Calculated properties

formula & space group & theory & remark & result \\
\hline
Ni$_9$O$_{14}$ & P$\bar{1}$ & r²SCAN+U & without scattering by spins & maximum directional κ$_L$ at 300 K from the r2SCAN+U phonon Boltzmann transport equation 23.28 W m⁻¹ K⁻¹; directionally averaged isotopically pure lattice thermal conductivity κ$_{lat}$ at 300 K from the Boltzmann transport equation with r²SCAN+U 17.89 W m⁻¹ K⁻¹ \\
Ca$_9$Sr$_2$Ba & P4/mmm & r²SCAN & - & ħω_p 2.64 eV; rms Fermi velocity ⟨v_F²⟩^(1/2) 3.57 ×10⁵ m/s; resistivity–mean free path product (ρλ) 27.2 ×10⁻¹⁶ Ω m²; ħω_p,min 2.26 eV; max. plasma freq. 2.81 eV; ρ × λ (best axis) 24.6 ×10⁻¹⁶ Ω m² \\
Nb4V3Mo2 & P-3m1 & r²SCAN & - & lowest q = 0 optical phonon frequency ν$_{opt}$ (minus sign if imaginary) 110.0 cm⁻¹ \\
AlSi$_2$Te$_6$ & C2/c & HSE & - & calculated band gap E$_g$ 0.00 eV \\
Nd$_6$Si$_4$S$_{17}$ & P$\bar{1}$ & r²SCAN & - & E$_{form}$ -1.70 eV per atom \\
FeMnV$_2$ & Fm$\bar{3}$m & r²SCAN with spin–orbit coupling & - & μ$_{orb}$ of V (spins ∥ a) -0.026 μ_B; μ$_{orb}$ of Mn (spins ∥ a) 0.007 μ_B; μ$_{orb}$ of Fe (spins ∥ a) 0.036 μ_B \\
Bi2ZnCrO6 & P1 & r²SCAN+U shifted to the HSE06 gap & - & calculated offset of the absorption onset above the band gap 0.31 eV; threshold energy for direct absorption of 10 per micrometer 3.14 eV; α at 589 nm (direct transitions only) 0.00 per μm; limiting efficiency of a 0.5-micrometre-thick solar cell based on the direct absorption spectrum 14.9 % \\
Fe3Co4Ga & P4/mmm & r²SCAN with spin–orbit coupling & - & spin magnetisation 1.90 T \\
Ga$_3$Pd$_2$Rh & P4/mmm & r²SCAN & - & absorptive part of the interband relative permittivity at 0.5 eV 56; absorptive part of the interband relative permittivity at 0.75 eV 38; absorptive part of the interband relative permittivity at 1 eV 35; absorptive part of the interband relative permittivity at 1.25 eV 23; absorptive part of the interband relative permittivity at 1.5 eV 14; absorptive part of the interband relative permittivity at 2 eV 10 \\
ReK$_2$Cl$_4$F$_2$ & I4/mmm & r²SCAN+rVV10 & - & E(VB) − E(VB−1) in the spin channel of the valence-band maximum 0.08 eV \\
1T-PtS$_2$ & - & PBEsol, with HSE06's band energies & - & relative contribution of acoustic phonons to the resistivity for conduction electrons, to the nearest 5 per cent 50 %; τ$_m$ (electrons) 92 fs; electron mobility μ$_e$ along the most favorable axis, from full electron–phonon matrix elements 430 cm²/(V s); magnitude of the Seebeck coefficient at an electron concentration of 10¹⁸ cm⁻³ in that model 460 μV/K; n-type density-of-states effective mass from HSE06 bands 1.39 m₀; μ$_n$ (basal plane) 430 cm²/(V s) \\
Cs2ZnH4 & Pnma & r²SCAN & - & hull distance 0.0 meV/atom; cohesive energy E$_c$ 2.08 eV per atom; theoretical density 3.72 g/cc \\